Calculated properties

zinc-blende RuC by GGA-PBEsol → total magnetic moment 0.00 μB per formula unit
YAgNiF6 (P-31c) by r²SCAN+U → net magnetic moment 0.00 μB per formula unit
Heusler Co2FeSi by HSE → total spin moment 6.00 μB/formula unit
NiMn2OsO6 (P1) by r²SCAN+U → total spin moment per formula unit 0.00 μB